Task: estimate the HSE06 + SOC result for electron transport in Sr₂TeF₂ (I4/mmm, #139).
Answer: Seebeck coefficient at 600 K (doping 1e+18 per cm³) -669 μV/K, Seebeck coefficient at 600 K (doping 1e+19 per cm³) -471 μV/K, Seebeck coefficient at 600 K (doping 1e+20 per cm³) -274 μV/K and Seebeck coefficient at 600 K (doping 1e+21 per cm³) -91 μV/K

Q: What does r2SCAN give for ZnMn (P4/nmm, #129)?
A: The unscreened plasma energy of free electrons is 5.53 eV, the least unscreened plasma energy over polarisations is 5.33 eV, the lowest plasmon is 13.51 eV, the plasmonic quality −ε1/ε2 at 633 nm is 0.08, the sunlight absorbed by an opaque piece is 41 % and the daylight through a 10 nm film is 30 %.

Task: estimate the r2SCAN result for ZnPd₅Y₆ (Cmmm, #65).
Answer: unscreened plasma energy of free electrons 4.98 eV, least unscreened plasma energy over polarisations 4.80 eV, lowest plasmon 11.25 eV, plasmonic quality −ε1/ε2 at 633 nm 0.54, sunlight absorbed by an opaque piece 39 % and daylight through a 10 nm film 50 %

Task: estimate the r²SCAN-L result for BiIn (F4̄3m, #216).
Answer: density of states within about 0.4 eV of the Fermi level 0.121 states/eV per atom